DFT results

1. BiRhSe [#198], substitutional S on the Se site (S_Se), in the growth limit that most favours this defect: r²SCAN with HSE06 band edges formation energy with the Fermi level at midgap 0.11 eV
2. Sc4H11F [#8]: PET-MAD-S 1.6 (machine-learned potential) heat of formation -0.85 eV/atom